{"compound": "monoclinic Cu1 Ga1 O1 S1", "space_group": "P21/c", "system": "point defect Si_Ga", "method": "DD-RSH-CAM", "(0/+1) defect level above the top of the valence band [eV]": 2.08, "donor ionization energy (0/+1) [eV]": 0.03}